formula & symmetry & method & result \\
\hline
Pt5Ni2Si2Ge2 & P3m1 & DFT-PBEsol & cell volume (11 atoms) 165.1 Å³ \\
tetragonal Na$_2$TeO$_4$ & I4/mmm, tetragonal & DFT-PBEsol & volume of the conventional unit cell 185.6 Å³; number of atoms in the cell 14 \\
cubic BaCoZn$_3$ & Pm-3m, cubic & SevenNet-l3i5 (machine-learned potential) & volume of the conventional unit cell (Z = 1) 108.9 Å³; volume per atom 21.78 Å³ \\
Fe6CSb2 & P-3m1 & DFT-r2SCAN & volume of the conventional unit cell 118.2 Å³; number of formula units Z 1 \\
AgIn2Sb & P4/mmm & DFT-PBEsol & unit cell volume (Z = 1) 100.3 Å³ \\
hexagonal Mn$_5$Sn$_3$ & P6$_3$/mcm, hexagonal & DFT-r2SCAN & cell volume 290.6 Å³; number of atoms in the cell 16 \\
orthorhombic Hf$_3$GeO$_8$ & Immm, orthorhombic & DFT-r2SCAN & unit cell volume (24 atoms) 281.9 Å³ \\
orthorhombic In$_2$Se & Cmcm, orthorhombic & DFT-HSE06 & conventional cell volume 326.2 Å³; number of atoms in the cell 12; volume per atom 27.18 Å³ \\
ε-Fe & - & SevenNet-0 (machine-learned potential) & unit-cell volume 20.51 Å³; number of atoms in the cell 2 \\
TaP & I41md & DFT-PBE & cell volume (Z = 4) 126.8 Å³ \\
monoclinic AlRh & C2/m, monoclinic & DFT-r2SCAN & unit cell volume (20 atoms) 297.3 Å³; volume per atom 14.86 Å³ \\
rhombohedral CdSiCl$_6$ & R-3, rhombohedral & DFT-PBEsol & unit cell volume (hexagonal axes, Z = 3) 522.5 Å³ \\
monoclinic Ca$_5$V$_2$N$_6$ & C2/m, monoclinic & r²SCAN+rVV10 & volume of the unit cell 380.1 Å³; number of formula units Z 2 \\
Ta3CrB8 & P6/mmm & DFT-r2SCAN & unit cell volume 106.1 Å³; number of atoms in the cell 12; volume per atom 8.840 Å³ \\
rhombohedral SbAs & R3m, rhombohedral & SevenNet-l3i5 (machine-learned potential) & volume of the conventional unit cell (hexagonal axes) 161.8 Å³; number of formula units Z 3; volume per atom 26.96 Å³ \\
monoclinic CuS & C2/m, monoclinic & OFR2 & unit-cell volume 121.3 Å³; number of atoms in the cell 8 \\
HgGaSbTe & R3m & r²SCAN+rVV10 & volume of the conventional unit cell (hexagonal axes) 376.9 Å³; number of atoms in the cell 12 \\
MnRh & Pm-3m & DFT-r2SCAN & unit cell volume 27.94 Å³; number of atoms in the cell 2 \\
trigonal CoRhAl$_3$ & P3m1, trigonal & MACE-MPA-0 (machine-learned potential) & cell volume (5 atoms) 73.59 Å³ \\
TaNbNi & Fmmm & DFT-PBEsol & conventional cell volume (24 atoms) 365.7 Å³ \\
tetragonal Cu$_2$Co$_2$N & P4/mmm, tetragonal & DFT-PBE & volume of the unit cell 54.65 Å³; number of formula units Z 1; volume per atom 10.93 Å³ \\
rhombohedral GaSiS & R-3m, rhombohedral & optPBE-vdW & volume of the unit cell (hexagonal axes, 18 atoms) 402.4 Å³ \\
trigonal HgMgS$_2$ & P3m1, trigonal & PBE+D3(BJ) & cell volume 96.17 Å³; number of formula units Z 1 \\
tetragonal Cs$_2$AgCuBr$_6$ & I4/mmm, tetragonal & SG4 & volume of the conventional unit cell 613.7 Å³; number of formula units Z 2; volume per atom 30.69 Å³ \\
orthorhombic LuPtP & Amm2, orthorhombic & DFT-HSE06 & unit-cell volume 109.3 Å³; number of formula units Z 2 \\
orthorhombic Li$_3$NiNCl & Pmmm, orthorhombic & DFT-r2SCAN & unit-cell volume 93.54 Å³; number of formula units Z 1 \\
Mn3NiSi4 & R3 & DFT-r2SCAN & volume of the conventional unit cell (hexagonal axes, Z = 3) 274.8 Å³; volume per atom 11.45 Å³ \\
hexagonal NiMnS$_2$ & P6$_3$mc, hexagonal & DFT-r2SCAN & conventional cell volume 123.4 Å³; number of atoms in the cell 8 \\
triclinic Nd$_{24}$C$_2$O$_{35}$ & P-1, triclinic & DFT-r2SCAN & unit cell volume 949.8 Å³; number of formula units Z 1 \\
Ba2Pd2Al & Fdd2 & DFT-r2SCAN & volume of the conventional unit cell 1093 Å³; number of atoms in the cell 40; volume per atom 27.33 Å³ \\
tetragonal Ti$_4$HfC$_4$ & I4/m, tetragonal & DFT-HSE06 & volume of the unit cell (Z = 2) 209.7 Å³ \\
Pb3MgS2Se2 & R3m & DFT-r2SCAN & volume of the conventional unit cell (hexagonal axes, Z = 3) 618.5 Å³; volume per atom 25.77 Å³ \\